First-principles data

r2SCAN+rVV10 with HSE06 band edges gives Pm-3m KTaO3(110) on Pnma CaSnO3(001), fit 2 a valence band discontinuity ΔEv (positive if higher in KTaO3) of 0.119 eV and a conduction band discontinuity ΔEc (positive if higher in KTaO3) of -0.659 eV.
r²SCAN gives Hf6NiSb2 in P-62m (on the lattice of Hf6NiGa2) a lowest ω_opt(Γ) (< 0 if imaginary) of 92.06 1/cm.
r²SCAN gives hexagonal Y3Ge5 in P-62c, hexagonal a calculated energy gap of 0.00 eV.
r2SCAN+rVV10 predicts that monoclinic gold monosulfide (AuS) in C2/m, monoclinic has a root-mean-square displacement of Au along one axis at 298 K of 0.119 angstrom and a root-mean-square displacement of S along one axis at 298 K of 0.116 angstrom.
r²SCAN predicts that monoclinic LaGeS3 in P2_1/c, monoclinic (at 600 K) has an ω at 50% κph accumulation of 34 1/cm and an ω at 90% κph accumulation of 82 1/cm.
r2SCAN+rVV10 gives trigonal BaLa2Se3 in P-3m1, trigonal a bulk modulus B of 62 GPa.
HSE06 predicts that MgInBr3 in Pnma has a calculated smallest direct gap of 2.88 eV and a calculated SOC-corrected band gap of 2.41 eV.
r2SCAN+rVV10 with HSE06 band edges predicts that the SnO (001)/Lu2O3 (100) heterojunction has a valence band discontinuity ΔEv (positive if higher in SnO) of 2.29 eV and a conduction band discontinuity ΔEc (positive if higher in SnO) of -3.19 eV.
r²SCAN predicts that monoclinic LaMg3In2 in C2/m, monoclinic has a lanthanum 5d density of states at the Fermi energy per eV per lanthanum atom of 0.90, a lanthanum 4f density of states at the Fermi energy per eV per lanthanum atom of 0.081, an indium 5s density of states at the Fermi energy per eV per indium atom of 0.032 and an indium 5p density of states at the Fermi energy per eV per indium atom of 0.31.
HISS gives the (10-11) surface of Au3Ag2Sn3 in P63/mcm (11.2 Å film) (remark: doubtful: it includes the strain energy of another functional's geometry) a surface energy γ of 0.57 J/m^2.
HSE06+BSE predicts that Ba2CdF6 in I4/mmm has a binding energy E_bind of the lowest momentum-direct exciton of 1.394 eV, an E_opt (first bright exciton) of 5.646 eV and a RI at 589 nm (incl. excitons) of 1.617.
r²SCAN predicts that monoclinic LaScTa2O8 in C2, monoclinic (-1% biaxial strain in the (100) plane) has a lowest ω_opt(Γ) (< 0 if imaginary) of 84.72 1/cm, a mean electronic dielectric constant ε∞ of 4.669 and a polarization-averaged long-wavelength refractive index of 2.161.
r²SCAN gives monoclinic CoIr3 in C2/m, monoclinic a closest Ir–Ir contact distance of 2.65 angstrom and a minimum Co–Ir interatomic distance of 2.66 angstrom.
r²SCAN gives CdGeN2 in Pna21 (at 300 K) a lattice thermal conductivity of 26 W m-1 K-1, a phonon thermal conductivity of the isotopically pure crystal of 27 W m-1 K-1, a lattice thermal conductivity at a crystallite size of 100 nm of 6.9 W m-1 K-1, a phonon thermal diffusivity Dph of 11 mm²/s, a CV per unit volume of 2.33 MJ/(m³ K) and a heat-capacity-weighted anharmonic linewidth-to-frequency ratio in percent of 0.74.
r2SCAN+U shifted to the HSE06 gap predicts that monoclinic CuCo3(PO4)4 in Pm, monoclinic has a calculated absorption onset relative to the band gap of 0.04 eV, an E_onset (direct absorption, α = 10/μm) of 1.92 eV, a 589 nm absorption coefficient due to k-conserving transitions of 7.7 per μm and a maximum theoretical PV efficiency for a 0.5-micrometer-thick absorber (direct absorption only) of 27.8 %.
r²SCAN predicts that TiWP2 in Imm2 has a modulus of rigidity (G) of 120 GPa, a tensile modulus of 300 GPa, a Poisson's ratio (μ) of 0.25, a density ρ of 8.29 g/cm3, a K of 194 GPa and a Ranganathan–Ostoja-Starzewski anisotropy index of 0.37.
r²SCAN predicts that Ni(Rh) in cubic PuRh2 in Fd-3m, cubic (1 in 16) (remark: doubtful: it includes the strain energy of another functional's geometry) has a ΔE_sub of -1.46 eV.
r2SCAN + SOC predicts that electrons in the conduction band of half-Heusler MgCuBi (remark: The undoped crystal's own electrons and holes change the coefficient by 10 μV/K or more up to 10²¹ per cm³ at 300 K, up to 10²¹ at 600 K and up to 10²¹ at 900 K, and the second set's often at heavier doping and lower temperature too. Those values hang on the overlap, and on giving electrons and holes the same relaxation time. r2SCAN can close a real gap. HSE06 gives these bands no gap) has a Seebeck coefficient α for a doping density of 1e+18/cm³ at 900 K of -10 uV/K, a Seebeck coefficient α for a doping density of 1e+19/cm³ at 900 K of -10 uV/K, a Seebeck coefficient α for a doping density of 1e+20/cm³ at 900 K of -11 uV/K and a Seebeck coefficient α for a doping density of 1e+21/cm³ at 900 K of -18 uV/K.
r²SCAN gives monoclinic CsBS3O11 in P2_1/c, monoclinic a bulk modulus B of 13 GPa.
r2SCAN with HSE06 band edges predicts that F(O) in monoclinic calcium pyrotantalate (Ca2Ta2O7) in C2/m, monoclinic (site 8j at 0.23 0.16 0.21, in the growth that favours it most) has a formation energy in the +1 charge state with the Fermi level at the valence band maximum of -3.25 eV, a formation energy in the 0 charge state with the Fermi level at the valence band maximum of 1.74 eV and a formation energy in the -1 charge state with the Fermi level at the valence band maximum of 7.17 eV.
SevenNet-l3i5 (machine-learned potential) predicts that monoclinic ZrPdNi2Si4 in Pm, monoclinic has a lowest ω_opt(Γ) (< 0 if imaginary) of 94.30 1/cm.
r2SCAN+rVV10 gives the (101) surface of Rb2MoS4 in Pnma (ending in 2 S over Rb, from the bulk band edges) a surface electron affinity (EA) of 3.89 eV.
r2SCAN+rVV10 gives orthorhombic germanium diphosphide (GeP2) in Pbam, orthorhombic (at 600 K) a median group velocity vg of the heat carriers in the most thermally resistive direction of 0.93 km/s and a median τ of heat-carrying phonons along the direction of lowest κ of 23 ps.
HSE06 gives α-scandium oxide hydroxide in Pnma, orthorhombic a calculated smallest direct gap of 6.59 eV and a calculated SOC-corrected band gap of 6.54 eV.